Calculated properties

r2SCAN meta-GGA predicts that ScTiIr2 [P4/mmm, no. 123] has a calculated electronic band gap E_g with SOC included of 0.00 eV. HSE06+D3 gives ScGa15S16 [P3m1, no. 156] a calculated electronic band gap E_g with SOC included of 1.96 eV, a mass per unit volume of 3.93 g/cm³ and a signed distance to the hull of all other phases (positive above) of 73 meV atom⁻¹. r2SCAN meta-GGA gives NbMnIr6 [P-6m2, no. 187] a calculated electronic band gap E_g with SOC included of 0.00 eV. HSE06 hybrid DFT gives TiS2 [P6_3/mmc, no. 194] a calculated electronic band gap E_g with SOC included of 0.55 eV. As measured, TiS2 (P-3m1) has a band gap of 0.2 eV (approximate, degenerate semiconductor). r2SCAN meta-GGA predicts that Ce2ReN3 [Immm] has a calculated electronic band gap E_g with SOC included of 0.00 eV. r2SCAN+rVV10 predicts that TaMo4Se10 [P1, no. 1] has a calculated electronic band gap E_g with SOC included of 0.00 eV. r2SCAN meta-GGA gives Sr2CaRh4Sb3 [P-4m2] a calculated electronic band gap E_g with SOC included of 0.00 eV. r2SCAN+rVV10 gives Ba2LaTe3 [C2/m, no. 12] a calculated electronic band gap E_g with SOC included of 0.00 eV. r2SCAN meta-GGA predicts that NpCm2N4 [Pbam, no. 55] has a calculated electronic band gap E_g with SOC included of 0.05 eV. r2SCAN meta-GGA gives ZrIr3B2 [P6/mmm] a calculated electronic band gap E_g with SOC included of 0.00 eV. r2SCAN+rVV10 predicts that Ba2PtGe [R3m, no. 160] has a calculated electronic band gap E_g with SOC included of 0.00 eV. r2SCAN meta-GGA gives CsAuPb2 [Cmcm, no. 63] a calculated electronic band gap E_g with SOC included of 0.00 eV.